First-principles data

## YLa2Mg in P4mm
GAM results
mean density of states in a window of roughly ±0.2 eV centred on E_F: 1.750 states/eV per atom
mean carrier speed at the Fermi energy: 2.033 10⁵ m/s

## C8H21Cl2NOPdS2 in P-1
r2SCAN + SOC results
spin-orbit-induced spin splitting in the valence band: 0.00 meV
valence-band spin-splitting coefficient α: 0.00 eV Å
CB spin splitting: 0.00 meV
spin-splitting strength α in the conduction band: 0.00 eV Å

## C10H11CdNO8 in P-1
r2SCAN+rVV10 results
elastic stiffness C44: 20.7 GPa
elastic stiffness C55: 11.0 GPa
elastic stiffness C66: 15.4 GPa
elastic stiffness C14: 2.8 GPa
elastic stiffness C15: 0.0 GPa
elastic stiffness C16: -0.5 GPa

## CuMg in R-3m
r²SCAN results
plasma frequency: 7.62 eV
rms electron group velocity at E_F: 9.06 ×10⁵ m/s
ρ_0λ product: 8.36 ×10⁻¹⁶ Ω m²
lowest plasma frequency ω_p: 7.48 eV
maximum plasma energy ħω_p: 7.68 eV
product of bulk resistivity and mean free path (ρ_0λ) along the optimal axis: 8.26 ×10⁻¹⁶ Ω m²